V2Se3 (space group P-1) / HSE / calculated bandgap Eg for a single spin orientation: 1.19 eV
Sr2LaFe2O7 (space group I4/mmm) / HSE / calculated bandgap Eg for a single spin orientation: 2.75 eV
YAg2CuF8 (space group P-1) / HSE / calculated bandgap Eg for a single spin orientation: 4.42 eV
Na6SbF12 (space group R-3) / HSE / calculated bandgap Eg for a single spin orientation: 6.15 eV
Tl3U3TiS8 (space group R-3m) / HSE / calculated bandgap Eg for a single spin orientation: 2.89 eV
BaAcMnO4 (space group I4mm) / HSE / calculated bandgap Eg for a single spin orientation: 4.51 eV
Cu2MnCr3O8 (space group R-3m) / HSE / calculated bandgap Eg for a single spin orientation: 3.66 eV
LiPu3Br8 (space group R-3m) / HSE / calculated bandgap Eg for a single spin orientation: 5.50 eV